ordered Hf0.5Zr0.5O2 (Pmmn) by SevenNet-l3i5 (machine-learned potential) -> volume of the unit cell (12 atoms) 138.1 Å³, volume per atom 11.51 Å³